DFT results

V2.25Ti0.75O5 (P-1), chemically disordered alloy
functional: HSE06
remark: The cell didn't keep the structure that is given, since the atoms of one kind of site moved 0.08 Å together, so its values are those of a distorted form
calculated band gap: 1.67 eV

rhombohedral Ti3Mo3Al2 (R32), tungsten on the molybdenum site (W(Mo)), substitution level 1/12
functional: PBEsol
substitution energy: 0.27 eV

InS (Pnnm), at 600 K
functional: r2SCAN
lattice thermal conductivity within one 100 nm grain (a): 1.0 W/(m K)
lattice thermal conductivity within one 100 nm grain (b): 1.9 W/(m K)
lattice thermal conductivity within one 100 nm grain (c): 2.8 W/(m K)

La2ZnIrO6 (R-3)
functional: r2SCAN
shear modulus: 56.0 GPa
Young's modulus: 151 GPa
Poisson ratio: 0.35
density: 8.40 g/cm³
hydrostatic bulk modulus: 169 GPa
universal anisotropy index: 0.28

MgZr3PdPt2In2 (Amm2)
functional: r2SCAN
nearest neighbours (Mg–Pd): 2.59 Å
nearest neighbours (Pd–In): 2.68 Å
nearest neighbours (Mg–Pt): 2.77 Å
nearest neighbours (Zr–Pt): 2.79 Å

C11H15CuCl2N2O2 (P1), at 2 GPa
functional: r²SCAN+D3(BJ)
lowest optical phonon at the zone centre (negative if imaginary): 49.66 cm⁻¹

RuSi2 (Fm-3m)
functional: SCAN
formation energy: -0.26 eV/atom
expt.: RuSi2 (phase not stated): formation enthalpy = -16 kcal/mol, or -0.231 eV/atom (298 K)

MgAs2P2 (P21/c)
functional: BEEF-vdW
remark: doubtful: the gap is so narrow that the bands may be inverted
hole mass (harmonic mean over directions): 0.288 m_e

tetragonal NbMnNi2 (P4/mmm)
functional: r2SCAN
resistivity times mean free path along worst axis: 16.2 ×10⁻¹⁶ Ω m²
spin polarisation of current: -51 %

monoclinic Fe3CoMn2 (C2/m), biaxially strained by +1.6% in the (001) plane, cell otherwise fixed
functional: r2SCAN
net magnetic moment: 2.65 μB/atom

Ba6SrZr(BO3)6 (R-3), Be on B's site
functional: r²SCAN with HSE06 band edges
zero phonon line (electron capture at charge 0): 4.52 eV
relaxation energy (electron capture at charge 0): 1.27 eV
mean phonon energy (electron capture at charge 0): 64 meV
lower bound on the Huang Rhys factor (electron capture at charge 0): 19.9
classical barrier to nonradiative capture (electron capture at charge 0): 2.09 eV
emission peak if radiative (electron capture at charge 0): 3.25 eV

orthorhombic RbNiPu2S4 (Cmcm)
functional: r2SCAN
sizes of spin moments (with spin-orbit coupling, Ni): 0.82 μB
sizes of spin moments (with spin-orbit coupling, Pu): 4.50 μB
net spin moment (with spin-orbit coupling): 8.72 μB per formula unit